First-principles data

Formula & Symmetry & Theory & Nearest-neighbour bond length d(U–S) [Å] & Nearest-neighbour bond length d(Pb–S) [Å] & Nearest-neighbour bond length d(Tl–S) [Å] \\
\hline
UPb₂Tl₃S₆ & No. 12 & r²SCAN+rVV10 & 2.63 & 2.94 & 3.11 \\